First-principles data

At the r²SCAN level, monoclinic CaSiN2 [P2_1/c, No. 14] shows a Si 3p orbital occupancy per atom of 1.1, a centroid of the occupied Si 3p PDOS (E_VBM = 0) of -4.28 eV, a N 2p orbital occupancy per atom of 4.6 and a centroid of the occupied N 2p PDOS (E_VBM = 0) of -2.52 eV.
At the r²SCAN level, tetragonal Al5Zn4 [I4/mmm, No. 139] shows a Zn 3d orbital occupancy per atom of 9.9, a centroid of the occupied Zn 3d PDOS (E_F = 0) of -7.93 eV, an Al 3p orbital occupancy per atom of 2.5 and a centroid of the occupied Al 3p PDOS (E_F = 0) of -4.55 eV.
According to r2SCAN+rVV10, orthorhombic CuYBaSe3 [Cmcm, No. 63] has a Ba 5p orbital occupancy per atom of 6.0, a centroid of the occupied Ba 5p PDOS (E_VBM = 0) of -13.08 eV, an Y 4d orbital occupancy per atom of 1.9, a Cu 3d orbital occupancy per atom of 9.8, a centroid of the occupied Cu 3d PDOS (E_VBM = 0) of -1.85 eV and a Se 4p orbital occupancy per atom of 5.0.
At the r²SCAN level, Zr2Cu2In [Cmmm] shows a Zr 4d orbital occupancy per atom of 3.2, a centroid of the occupied Zr 4d PDOS (E_F = 0) of -1.99 eV, a Cu 3d orbital occupancy per atom of 9.6, a centroid of the occupied Cu 3d PDOS (E_F = 0) of -3.60 eV, an In 5s orbital occupancy per atom of 1.2 and a centroid of the occupied In 5s PDOS (E_F = 0) of -6.08 eV.
At the r²SCAN level, orthorhombic NiLuSi2 [Cmcm, No. 63] shows a Si 3p orbital occupancy per atom of 2.9 and a centroid of the occupied Si 3p PDOS (E_F = 0) of -4.14 eV.
According to r²SCAN, tetragonal AlMn4Ta3 [P4/mmm, No. 123] has a Ta 5d orbital occupancy per atom of 4.0, a centroid of the occupied Ta 5d PDOS (E_F = 0) of -2.82 eV, a Mn 3d orbital occupancy per atom of 5.8, a centroid of the occupied Mn 3d PDOS (E_F = 0) of -2.41 eV, an Al 3p orbital occupancy per atom of 2.6 and a centroid of the occupied Al 3p PDOS (E_F = 0) of -3.57 eV.
At the r²SCAN level, orthorhombic AlAgLa2 [Pmm2, No. 25] shows a La 5d orbital occupancy per atom of 2.3, a centroid of the occupied La 5d PDOS (E_F = 0) of -1.77 eV, a La 4f orbital occupancy per atom of 0.2, a centroid of the occupied La 4f PDOS (E_F = 0) of -1.13 eV, an Ag 4d orbital occupancy per atom of 9.7 and a centroid of the occupied Ag 4d PDOS (E_F = 0) of -5.01 eV.
At the r2SCAN+U level, monoclinic SrFe2S4O12 [P2/m, No. 10] shows a Fe 3d orbital occupancy per atom of 5.6, a centroid of the occupied Fe 3d PDOS (E_VBM = 0) of -6.28 eV, a S 3p orbital occupancy per atom of 2.1, a centroid of the occupied S 3p PDOS (E_VBM = 0) of -5.13 eV, an O 2p orbital occupancy per atom of 5.0 and a centroid of the occupied O 2p PDOS (E_VBM = 0) of -3.58 eV.
According to r2SCAN+rVV10, tetragonal Ga2GeTe4 [I-4, No. 82] has a Ga 4s orbital occupancy per atom of 1.2, a centroid of the occupied Ga 4s PDOS (E_VBM = 0) of -7.73 eV, a Ga 4p orbital occupancy per atom of 1.9, a Ge 4s orbital occupancy per atom of 1.9, a centroid of the occupied Ge 4s PDOS (E_VBM = 0) of -7.52 eV and a Ge 4p orbital occupancy per atom of 2.0.
According to r²SCAN, cubic IrMnTiZr [F-43m, No. 216] has a Zr 4d orbital occupancy per atom of 3.2, a centroid of the occupied Zr 4d PDOS (E_F = 0) of -3.11 eV, a Ti 3d orbital occupancy per atom of 2.8, a centroid of the occupied Ti 3d PDOS (E_F = 0) of -2.49 eV, a Mn 3d orbital occupancy per atom of 6.0 and a centroid of the occupied Mn 3d PDOS (E_F = 0) of -1.50 eV.
At the r²SCAN level, trigonal GaCu2Y3 [P-3m1, No. 164] shows an Y 4d orbital occupancy per atom of 2.2, a centroid of the occupied Y 4d PDOS (E_F = 0) of -2.08 eV, a Cu 3d orbital occupancy per atom of 9.7, a centroid of the occupied Cu 3d PDOS (E_F = 0) of -3.12 eV, a Ga 4s orbital occupancy per atom of 1.2 and a centroid of the occupied Ga 4s PDOS (E_F = 0) of -6.46 eV.
At the r²SCAN level, cubic InRuNiZr [F-43m, No. 216] shows a Zr 4d orbital occupancy per atom of 3.0, a centroid of the occupied Zr 4d PDOS (E_F = 0) of -2.75 eV, a Ni 3d orbital occupancy per atom of 8.8, a centroid of the occupied Ni 3d PDOS (E_F = 0) of -2.35 eV, a Ru 4d orbital occupancy per atom of 7.5 and a centroid of the occupied Ru 4d PDOS (E_F = 0) of -2.28 eV.
At the r²SCAN level, hexagonal AlPd2Y [P6_3/mmc, No. 194] shows an Y 4d orbital occupancy per atom of 1.9, a centroid of the occupied Y 4d PDOS (E_F = 0) of -2.55 eV, a Pd 4d orbital occupancy per atom of 9.3, a centroid of the occupied Pd 4d PDOS (E_F = 0) of -3.53 eV, an Al 3p orbital occupancy per atom of 2.2 and a centroid of the occupied Al 3p PDOS (E_F = 0) of -2.96 eV.
At the r²SCAN level, orthorhombic Ga3ThCa [Cmcm, No. 63] shows a Ga 4p orbital occupancy per atom of 2.4 and a centroid of the occupied Ga 4p PDOS (E_F = 0) of -2.27 eV.
According to r²SCAN, PuPO [Cmcm] has an O 2p orbital occupancy per atom of 4.7 and a centroid of the occupied O 2p PDOS (E_F = 0) of -4.78 eV.
At the r²SCAN level, tetragonal La3As2O7Cl [P4_2/mnm, No. 136] shows an As 4p orbital occupancy per atom of 1.8, a centroid of the occupied As 4p PDOS (E_VBM = 0) of -3.83 eV, an O 2p orbital occupancy per atom of 4.8, a centroid of the occupied O 2p PDOS (E_VBM = 0) of -2.92 eV, a Cl 3p orbital occupancy per atom of 5.5 and a centroid of the occupied Cl 3p PDOS (E_VBM = 0) of -2.99 eV.
According to r²SCAN, tetragonal ordered ZnGe0.5Si0.5As2 [I-42m, No. 121] has a Zn 3d orbital occupancy per atom of 10, a centroid of the occupied Zn 3d PDOS (E_VBM = 0) of -7.18 eV, a Ge 4s orbital occupancy per atom of 1.4, a centroid of the occupied Ge 4s PDOS (E_VBM = 0) of -9.67 eV, a Ge 4p orbital occupancy per atom of 2.4 and a Si 3p orbital occupancy per atom of 2.4.
At the r²SCAN level, orthorhombic Ga3Zn2Mg8 [Cmmm, No. 65] shows a Zn 3d orbital occupancy per atom of 10, a centroid of the occupied Zn 3d PDOS (E_F = 0) of -7.58 eV, a Ga 4s orbital occupancy per atom of 1.7, a centroid of the occupied Ga 4s PDOS (E_F = 0) of -6.08 eV, a Ga 4p orbital occupancy per atom of 3.4 and a centroid of the occupied Ga 4p PDOS (E_F = 0) of -2.43 eV.
According to r²SCAN, cubic Ta4C3N [Pm-3m, No. 221] has a Ta 5d orbital occupancy per atom of 3.3, a centroid of the occupied Ta 5d PDOS (E_F = 0) of -4.67 eV, a C 2p orbital occupancy per atom of 3.4, a centroid of the occupied C 2p PDOS (E_F = 0) of -5.20 eV, a N 2p orbital occupancy per atom of 4.1 and a centroid of the occupied N 2p PDOS (E_F = 0) of -6.66 eV.
At the r²SCAN level, monoclinic CsP2IO8 [C2/m, No. 12] shows a Cs 5p orbital occupancy per atom of 6.0, a centroid of the occupied Cs 5p PDOS (E_VBM = 0) of -5.76 eV, a P 3p orbital occupancy per atom of 1.1, a centroid of the occupied P 3p PDOS (E_VBM = 0) of -5.34 eV, an I 5p orbital occupancy per atom of 2.1 and a centroid of the occupied I 5p PDOS (E_VBM = 0) of -7.83 eV.
According to r2SCAN+rVV10, rhombohedral PuAc3Na4S8 [R-3m, No. 166] has a S 3p orbital occupancy per atom of 4.8 and a centroid of the occupied S 3p PDOS (E_VBM = 0) of -2.43 eV.
At the r²SCAN level, Ti2Mn2Ir2GaSi [P-4m2] shows a Ti 3d orbital occupancy per atom of 2.9, a centroid of the occupied Ti 3d PDOS (E_F = 0) of -2.92 eV, a Mn 3d orbital occupancy per atom of 6.0, a centroid of the occupied Mn 3d PDOS (E_F = 0) of -1.75 eV, an Ir 5d orbital occupancy per atom of 8.0 and a centroid of the occupied Ir 5d PDOS (E_F = 0) of -4.09 eV.
According to r²SCAN, orthorhombic Zn3Au2Cu3 [Pmmm, No. 47] has a Cu 3d orbital occupancy per atom of 9.8, a centroid of the occupied Cu 3d PDOS (E_F = 0) of -3.00 eV, an Au 5d orbital occupancy per atom of 9.8, a centroid of the occupied Au 5d PDOS (E_F = 0) of -5.42 eV, a Zn 3d orbital occupancy per atom of 10 and a centroid of the occupied Zn 3d PDOS (E_F = 0) of -7.87 eV.
At the r²SCAN level, orthorhombic Cs2AgZnS5C5N5 [Pmn2_1, No. 31] shows a Cs 5p orbital occupancy per atom of 6.0, a centroid of the occupied Cs 5p PDOS (E_VBM = 0) of -7.78 eV, an Ag 4d orbital occupancy per atom of 9.9, a centroid of the occupied Ag 4d PDOS (E_VBM = 0) of -2.64 eV, a Zn 3d orbital occupancy per atom of 9.9 and a centroid of the occupied Zn 3d PDOS (E_VBM = 0) of -5.95 eV.